Simulation summary

r²SCAN + spin-orbit coupling run on YInSe2 in R-3m (remark: The undoped crystal's own electrons and holes change the coefficient by 10 μV/K or more up to 10¹⁸ per cm³ at 900 K, and the second set's often at heavier doping and lower temperature too. Those values hang on the gap, and on giving electrons and holes the same relaxation time. r2SCAN usually makes a gap too narrow. HSE06 gives these bands a gap of 1.15 eV) finished: Seebeck coefficient S of the undoped material at 600 K = 347 μV K⁻¹, Seebeck coefficient S of the undoped material at 900 K = 220 μV K⁻¹
HSE06 + spin-orbit coupling run on ThAs2 in Pnma finished: thermopower S (undoped, a direction, 300 K) = 11 μV K⁻¹, thermopower S (undoped, a direction, 600 K) = 8 μV K⁻¹, thermopower S (undoped, a direction, 900 K) = -3 μV K⁻¹, Sb (undoped, 300 K) = 39 μV K⁻¹, Sb (undoped, 600 K) = 66 μV K⁻¹, Sb (undoped, 900 K) = 68 μV K⁻¹
r²SCAN + spin-orbit coupling run on Rb2PtC2 in P-3m1 (remark: The undoped crystal's own electrons and holes change the coefficient by 10 μV/K or more up to 10¹⁹ per cm³ at 900 K, and the second set's often at heavier doping and lower temperature too. Those values hang on the gap, and on giving electrons and holes the same relaxation time. r2SCAN usually makes a gap too narrow. HSE06 gives these bands a gap of 1.49 eV) finished: thermopower S (undoped, a direction, 600 K) = -877 μV K⁻¹, thermopower S (undoped, a direction, 900 K) = -621 μV K⁻¹, Sc (undoped, 600 K) = 53 μV K⁻¹, Sc (undoped, 900 K) = 53 μV K⁻¹
r²SCAN + spin-orbit coupling run on DyMgIn in P-62m (remark: The undoped crystal's own electrons and holes change the coefficient by 10 μV/K or more up to 10²⁰ per cm³ at 300 K, up to 10²¹ at 600 K and up to 10²¹ at 900 K, and the second set's often at heavier doping and lower temperature too. Those values, of which some even have their sign reversed, hang on the overlap, and on giving electrons and holes the same relaxation time. r2SCAN can close a real gap. In the DFT code and without spin-orbit coupling, HSE06 gives these bands no gap) finished: Seebeck coefficient S of the undoped material at room temperature = -15 μV K⁻¹, Seebeck coefficient S of the undoped material at 600 K = -27 μV K⁻¹, Seebeck coefficient S of the undoped material at 900 K = -28 μV K⁻¹
HSE06 + spin-orbit coupling run on Pt2Si in P-62m finished: thermopower S (undoped, a direction, 300 K) = 4 μV K⁻¹, thermopower S (undoped, a direction, 600 K) = 8 μV K⁻¹, thermopower S (undoped, a direction, 900 K) = 10 μV K⁻¹, Sc (undoped, 300 K) = 12 μV K⁻¹, Sc (undoped, 600 K) = 25 μV K⁻¹, Sc (undoped, 900 K) = 35 μV K⁻¹
HSE06 + spin-orbit coupling run on Hf2ZrSe6 in C2/m finished: Seebeck coefficient α (undoped, direction of maximum σ, T = 600 K) = 24 μV K⁻¹, Seebeck coefficient α (undoped, direction of maximum σ, T = 900 K) = -35 μV K⁻¹, Seebeck coefficient S of the undoped material at 600 K along the axis of second-highest conductivity = 90 μV K⁻¹, Seebeck coefficient S of the undoped material at 900 K along the axis of second-highest conductivity = 17 μV K⁻¹, thermoelectric power of the undoped crystal along its least conducting principal axis at 600 K = -364 μV K⁻¹, thermoelectric power of the undoped crystal along its least conducting principal axis at 900 K = -146 μV K⁻¹
r²SCAN + spin-orbit coupling run on In2SnTe in I-42d (remark: The undoped crystal's own electrons and holes change the coefficient by 10 μV/K or more up to 10¹⁹ per cm³ at 300 K, up to 10¹⁹ at 600 K and up to 10²⁰ at 900 K, and the second set's often at heavier doping and lower temperature too. Those values, of which some even have their sign reversed, hang on the gap, and on giving electrons and holes the same relaxation time. r2SCAN usually makes a gap too narrow. HSE06 gives these bands a gap of 0.19 eV) finished: thermopower S (undoped, a direction, 300 K) = -66 μV K⁻¹, thermopower S (undoped, a direction, 600 K) = -68 μV K⁻¹, thermopower S (undoped, a direction, 900 K) = -76 μV K⁻¹, Sc (undoped, 300 K) = -68 μV K⁻¹, Sc (undoped, 600 K) = -67 μV K⁻¹, Sc (undoped, 900 K) = -72 μV K⁻¹
HSE06 + spin-orbit coupling run on cinnabar-type HgSe finished: Seebeck coefficient S of the undoped material at 900 K = -458 μV K⁻¹